DFT results

Y₂O₂Se (P6₃/mmc, no. 194) / r²SCAN / stiffness matrix element C11 197 GPa / stiffness matrix element C12 86.7 GPa / stiffness matrix element C13 71.1 GPa / stiffness matrix element C33 219 GPa / stiffness matrix element C44 72.5 GPa
Rh₇Pt₅ (C2/m, no. 12) / r²SCAN / stiffness matrix element C46 -1.0 GPa
SrNi2RuGa4 (R-3m) / r²SCAN / stiffness matrix element C11 199 GPa / stiffness matrix element C12 68.2 GPa / stiffness matrix element C13 41.2 GPa / stiffness matrix element C33 125 GPa / stiffness matrix element C44 48.1 GPa / stiffness matrix element C14 -22.0 GPa
Mg₆PtSn₂ (Immm, no. 71) / r²SCAN / stiffness matrix element C11 95.7 GPa / stiffness matrix element C12 28.5 GPa / stiffness matrix element C13 32.0 GPa / stiffness matrix element C22 79.2 GPa / stiffness matrix element C23 45.0 GPa / stiffness matrix element C33 69.9 GPa
Pd₂Se (C2/c, no. 15) / r²SCAN / stiffness matrix element C44 42.8 GPa / stiffness matrix element C55 54.6 GPa / stiffness matrix element C66 17.8 GPa / stiffness matrix element C15 -28.0 GPa / stiffness matrix element C25 -22.4 GPa / stiffness matrix element C35 27.7 GPa
Rh₄SnSb₃ (Pm, no. 6) / r²SCAN / stiffness matrix element C11 221 GPa / stiffness matrix element C12 152 GPa / stiffness matrix element C13 115 GPa / stiffness matrix element C22 205 GPa / stiffness matrix element C23 99.0 GPa / stiffness matrix element C33 186 GPa
C7H6Cl4N2O2 (Cc) / r²SCAN+rVV10 / stiffness matrix element C11 20.2 GPa / stiffness matrix element C12 10.3 GPa / stiffness matrix element C13 9.4 GPa / stiffness matrix element C22 19.5 GPa / stiffness matrix element C23 7.8 GPa / stiffness matrix element C33 40.5 GPa
K₂AuP (Cmcm, no. 63) / r²SCAN+rVV10 / stiffness matrix element C11 58.2 GPa / stiffness matrix element C12 15.3 GPa / stiffness matrix element C13 7.1 GPa / stiffness matrix element C22 60.1 GPa / stiffness matrix element C23 28.2 GPa / stiffness matrix element C33 39.4 GPa
C₁₂H₁₂N₁₀O₁₀S₂Zn (P-1, no. 2) / r²SCAN+rVV10 / stiffness matrix element C24 3.2 GPa / stiffness matrix element C25 -8.9 GPa / stiffness matrix element C26 0.9 GPa / stiffness matrix element C34 0.7 GPa / stiffness matrix element C35 0.3 GPa / stiffness matrix element C36 0.5 GPa
Ba₂MnP₂ (Ibam, no. 72) / r²SCAN+rVV10 / stiffness matrix element C44 14.6 GPa / stiffness matrix element C55 23.7 GPa / stiffness matrix element C66 16.9 GPa
MnZrSnO₆ (P4₂nm, no. 102) / r²SCAN+U and HSE06 / stiffness matrix element C11 275 GPa / stiffness matrix element C12 187 GPa / stiffness matrix element C13 151 GPa / stiffness matrix element C33 438 GPa / stiffness matrix element C44 105 GPa / stiffness matrix element C66 208 GPa
antiperovskite Co₃SnC / r²SCAN / stiffness matrix element C11 401 GPa / stiffness matrix element C12 132 GPa / stiffness matrix element C44 88.4 GPa